First-principles data

formula  space group  case  theory  result
NbWO$_4$  P-6m2  ε$_{biax}$ = -3% in the (0001) plane  r2SCAN+D3(BJ)  calculated VBM–CBM gap 0.00 eV
Mg$_4$Cd$_3$S$_4$Se$_3$  R3m  -  DFT-PBEsol  calculated VBM–CBM gap 1.20 eV
BiSbSe2S  Pnma  -  r2SCAN, of the electrons alone, at long wavelengths  birefringence Δn 0.749; refr. index 3.643
Sn$_9$CdSb$_2$O$_{24}$  P2  -  DFT-r2SCAN  m*$_{DOS}$,e 0.22 m0; effective electron mass m$_n$* in the direction of lowest mass 0.21 m0; largest principal value of the conduction-band effective mass tensor 0.23 m0; CB to CB+1 separation ΔE at the CBM k-point 1.44 eV; m*$_{DOS}$,h 5.92 m0; smallest principal effective mass of holes 1.74 m0